DFT results

Rh4PdAl5 (space group P4/mmm)
functional: r2SCAN meta-GGA
unit cell volume: 134.3 Å³
number of atoms in the cell: 10
volume per atom: 13.43 Å³

Li2TiN2 (space group C2/c)
functional: HSE06 hybrid DFT
unit-cell volume: 174.2 Å³
number of atoms in the cell: 20
volume per atom: 8.710 Å³